DFT results

## tetragonal lead(II) tellurite, point defect O(i)
r²SCAN with HSE06 band edges results
remark: further charges may be stable
E_ZPL (hole capture, initial charge -2): 2.09 eV
dFC (hole capture, initial charge state -2): 1.16 eV
mean energy of the phonons coupled to hole capture by a centre of charge -2: 31 meV
lower limit of the Huang-Rhys parameter for hole capture at q = -2: 37.7
classical activation energy for non-radiative capture of a hole by the defect with charge -2: 0.19 eV
photoluminescence peak energy for radiative recombination of a valence-band hole with the defect in charge state -2: 0.93 eV

## Al2 Ga1 In1 P4 (space group Cm, No. 8)
DFT-PBEsol results
softest optical mode frequency at q = 0 (negative if unstable): 65.18 1/cm
mean high-frequency relative permittivity: 9.508
zero-frequency electronic refractive index (directional average): 3.083